crystal  space group  system  functional  remark  result
BaLa2O4  Fd-3m  point defect Ba_{i}  r²SCAN with HSE06 band edges  further charges may be stable  number of singly occupied orbitals in the +2 charge state 0.00; number of singly occupied orbitals in the +1 charge state 1
SnB2O3F2  P31m  point defect Sb_{Sn}  r²SCAN+rVV10 with HSE06 band edges  further charges may be stable  number of singly occupied orbitals in the +1 charge state 0.00; number of singly occupied orbitals in the 0 charge state 1; number of singly occupied orbitals in the -3 charge state 0.00
magnesium tetraphosphide (MgP4)  P21/c  point defect Ge_{P}, site 4e at 0.4 0.61 0.1  r²SCAN with HSE06 band edges  -  number of singly occupied orbitals in the 0 charge state 1; number of singly occupied orbitals in the -1 charge state 0.00
AgInGeTe4  I-4  Te vacancy  r²SCAN+rVV10 with HSE06 band edges  -  number of singly occupied orbitals in the +2 charge state 0.00; number of singly occupied orbitals in the 0 charge state 0.00; number of singly occupied orbitals in the -1 charge state 1; number of singly occupied orbitals in the -2 charge state 0.00
strontium vanadate fluoride (Sr5V3O12F)  P63/m  point defect F_{O}, site 12i at 0.09 0.34 0.57  r²SCAN with HSE06 band edges  further charges may be stable  number of singly occupied orbitals in the +1 charge state 0.00; number of singly occupied orbitals in the 0 charge state 1
La2ZnPdO6  P21/c  Li on Zn's site  r²SCAN with HSE06 band edges  further charges may be stable  number of singly occupied orbitals in the 0 charge state 1; number of singly occupied orbitals in the -1 charge state 0.00
Cd4Te3Se  Pmm2  Li on Cd's site, site 1b at 0 0.5 0.04  r²SCAN+rVV10 with HSE06 band edges  further charges may be stable  number of singly occupied orbitals in the 0 charge state 1; number of singly occupied orbitals in the -1 charge state 0.00
WMoSe4  P-6m2  point defect F_{Se}, site 2g at 0 0 0.37  r²SCAN+rVV10 with HSE06 band edges  -  number of singly occupied orbitals in the +1 charge state 0.00; number of singly occupied orbitals in the 0 charge state 1; number of singly occupied orbitals in the -1 charge state 0.00
YAgSe2  P212121  point defect Se_{i}  r²SCAN with HSE06 band edges  further charges may be stable  number of singly occupied orbitals in the 0 charge state 0.00; number of singly occupied orbitals in the -1 charge state 1; number of singly occupied orbitals in the -2 charge state 0.00
zinc-blende gallium monoarsenide  F-43m  point defect Mn_{Ga}  r²SCAN with HSE06 band edges  -  number of singly occupied orbitals in the 0 charge state 4; number of singly occupied orbitals in the -1 charge state 5
zircon-type LuVO4  I41/amd  interstitial O  r²SCAN with HSE06 band edges  -  number of singly occupied orbitals in the +2 charge state 0.00; number of singly occupied orbitals in the +1 charge state 1; number of singly occupied orbitals in the 0 charge state 0.00; number of singly occupied orbitals in the -2 charge state 0.00
Ba6Sc2Al4O15  P2/c  point defect Al_{Sc}  r²SCAN with HSE06 band edges  further charges may be stable  number of singly occupied orbitals in the +1 charge state 1; number of singly occupied orbitals in the 0 charge state 0.00; number of singly occupied orbitals in the -2 charge state 0.00
InAl2As3  Cc  point defect V_{In}  r²SCAN+rVV10 with HSE06 band edges  further charges may be stable  number of singly occupied orbitals in the +1 charge state 0.00; number of singly occupied orbitals in the -2 charge state 1; number of singly occupied orbitals in the -3 charge state 0.00
LiMg2RuH7  P63/mmc  point defect Mg_{i}  r²SCAN with HSE06 band edges  further charges may be stable  number of singly occupied orbitals in the +2 charge state 0.00; number of singly occupied orbitals in the +1 charge state 1; number of singly occupied orbitals in the 0 charge state 0.00
T-yttrium orthoniobate  -  point defect Nb_{Y}  r²SCAN with HSE06 band edges  further charges may be stable  number of singly occupied orbitals in the +2 charge state 0.00; number of singly occupied orbitals in the +1 charge state 1; number of singly occupied orbitals in the 0 charge state 2; number of singly occupied orbitals in the -1 charge state 3
Au3NbTe4  P-43m  point defect V_{Nb}  r²SCAN+rVV10 with HSE06 band edges  further charges may be stable  number of singly occupied orbitals in the +1 charge state 0.00; number of singly occupied orbitals in the -1 charge state 0.00; number of singly occupied orbitals in the -2 charge state 1; number of singly occupied orbitals in the -4 charge state 1; number of singly occupied orbitals in the -5 charge state 0.00
RbTmP4O12  P21/c  point defect N_{O}, site 4e at 0.27 0.05 0.6  r²SCAN with HSE06 band edges  further charges may be stable  number of singly occupied orbitals in the 0 charge state 1; number of singly occupied orbitals in the -1 charge state 0.00
fergusonite lutetium orthoniobate  -  point defect O_{i}  r²SCAN with HSE06 band edges  -  number of singly occupied orbitals in the +2 charge state 0.00; number of singly occupied orbitals in the +1 charge state 1; number of singly occupied orbitals in the 0 charge state 0.00; number of singly occupied orbitals in the -1 charge state 1; number of singly occupied orbitals in the -2 charge state 0.00
Sr3Ta6Si4O26  P-62m  point defect La_{Sr}  r²SCAN with HSE06 band edges  further charges may be stable  number of singly occupied orbitals in the +1 charge state 0.00; number of singly occupied orbitals in the 0 charge state 1
grossular (Ca3Al2Si3O12)  -  point defect Al_{Si}  r²SCAN with HSE06 band edges  further charges may be stable  number of singly occupied orbitals in the 0 charge state 1; number of singly occupied orbitals in the -1 charge state 0.00
MgTi2O2(PO4)2  P21/c  point defect Ti_{Mg}  r²SCAN with HSE06 band edges  further charges may be stable  number of singly occupied orbitals in the +2 charge state 0.00; number of singly occupied orbitals in the +1 charge state 1
Ba3Zr2O7  I4/mmm  point defect Nb_{Zr}  r²SCAN with HSE06 band edges  further charges may be stable  number of singly occupied orbitals in the +1 charge state 0.00; number of singly occupied orbitals in the 0 charge state 1
Cd7ZnTe8  F-43m  point defect Te_{Cd}, site 4a at 0 0 0  r²SCAN+rVV10 with HSE06 band edges  further charges may be stable  number of singly occupied orbitals in the +2 charge state 0.00; number of singly occupied orbitals in the +1 charge state 1; number of singly occupied orbitals in the 0 charge state 0.00
Ta4Co5As5  I-4  point defect V_{Ta}  r²SCAN with HSE06 band edges  -  number of singly occupied orbitals in the -1 charge state 4; number of singly occupied orbitals in the -2 charge state 3; number of singly occupied orbitals in the -3 charge state 2